1. ordered Ta1.5Nb0.5Fe [P4/mmm]: DFT (r2SCAN) electrons per atom (filled shells, Ta 5d) 4.0, band centre from the Fermi level (filled shells, Ta 5d) -2.44 eV, electrons per atom (filled shells, Nb 4d) 4.4, band centre from the Fermi level (filled shells, Nb 4d) -2.07 eV, electrons per atom (filled shells, Fe 3d) 6.8, band centre from the Fermi level (filled shells, Fe 3d) -2.23 eV
2. Ba2Zn3In4Al [P-4m2]: DFT (r2SCAN) electrons per atom (filled shells, Ba 5p) 6.0, band centre from the Fermi level (filled shells, Ba 5p) -13.63 eV, electrons per atom (filled shells, Zn 3d) 10, band centre from the Fermi level (filled shells, Zn 3d) -7.36 eV, electrons per atom (filled shells, In 5s) 1.4, band centre from the Fermi level (filled shells, In 5s) -5.45 eV
3. Pd4Au3In [I4/mmm]: DFT (r2SCAN) electrons per atom (filled shells, In 5p) 2.0, band centre from the Fermi level (filled shells, In 5p) -4.03 eV
4. Ti5RhPt2 [P-4m2]: DFT (r2SCAN) electrons per atom (filled shells, Ti 3d) 2.9, band centre from the Fermi level (filled shells, Ti 3d) -1.72 eV, electrons per atom (filled shells, Rh 4d) 8.3, band centre from the Fermi level (filled shells, Rh 4d) -2.94 eV, electrons per atom (filled shells, Pt 5d) 8.8, band centre from the Fermi level (filled shells, Pt 5d) -4.27 eV
5. C6H16Cl4N2O4Pd [P-1]: r2SCAN+rVV10 electrons per atom (filled shells, C 2p) 2.5, band centre from the valence band top (filled shells, C 2p) -5.52 eV, electrons per atom (filled shells, O 2p) 4.6, band centre from the valence band top (filled shells, O 2p) -4.62 eV, electrons per atom (filled shells, Cl 3p) 5.5, band centre from the valence band top (filled shells, Cl 3p) -2.07 eV
6. Y2Rh6SiB [Fm-3m]: DFT (r2SCAN) electrons per atom (filled shells, Y 4d) 1.8, band centre from the Fermi level (filled shells, Y 4d) -2.49 eV, electrons per atom (filled shells, Rh 4d) 8.4, band centre from the Fermi level (filled shells, Rh 4d) -2.43 eV, electrons per atom (filled shells, Si 3p) 2.6, band centre from the Fermi level (filled shells, Si 3p) -4.17 eV
7. In5Te3 [Cmcm]: r2SCAN+rVV10 electrons per atom (filled shells, In 5s) 1.5, band centre from the Fermi level (filled shells, In 5s) -4.08 eV, electrons per atom (filled shells, In 5p) 1.4, electrons per atom (filled shells, Te 5s) 1.8, band centre from the Fermi level (filled shells, Te 5s) -11.03 eV, electrons per atom (filled shells, Te 5p) 4.2
8. MoGaB [Cmcm]: DFT (r2SCAN) electrons per atom (filled shells, B 2p) 2.4, band centre from the Fermi level (filled shells, B 2p) -5.78 eV
9. Nb3In [P4/mmm]: DFT (r2SCAN) electrons per atom (filled shells, Nb 4d) 4.2, band centre from the Fermi level (filled shells, Nb 4d) -1.96 eV, electrons per atom (filled shells, In 5s) 1.0, band centre from the Fermi level (filled shells, In 5s) -6.41 eV, electrons per atom (filled shells, In 5p) 2.3, band centre from the Fermi level (filled shells, In 5p) -2.73 eV
10. ordered CdTe0.5S0.5 [P-4m2]: r2SCAN+rVV10 electrons per atom (filled shells, Cd 4d) 10, band centre from the valence band top (filled shells, Cd 4d) -8.17 eV, electrons per atom (filled shells, Te 5s) 1.9, band centre from the valence band top (filled shells, Te 5s) -10.66 eV, electrons per atom (filled shells, Te 5p) 5.1, band centre from the valence band top (filled shells, Te 5p) -1.83 eV
11. CaPt2SnSi [P4/nmm]: DFT (r2SCAN) electrons per atom (filled shells, Pt 5d) 9.1, band centre from the Fermi level (filled shells, Pt 5d) -3.97 eV, electrons per atom (filled shells, Sn 5s) 1.4, band centre from the Fermi level (filled shells, Sn 5s) -8.01 eV, electrons per atom (filled shells, Sn 5p) 2.9, band centre from the Fermi level (filled shells, Sn 5p) -3.84 eV
12. RbZnBr3 [Cmc2_1]: r2SCAN+rVV10 electrons per atom (filled shells, Rb 4p) 6.0, band centre from the valence band top (filled shells, Rb 4p) -9.31 eV, electrons per atom (filled shells, Zn 3d) 10, band centre from the valence band top (filled shells, Zn 3d) -5.38 eV, electrons per atom (filled shells, Br 4p) 5.7, band centre from the valence band top (filled shells, Br 4p) -1.23 eV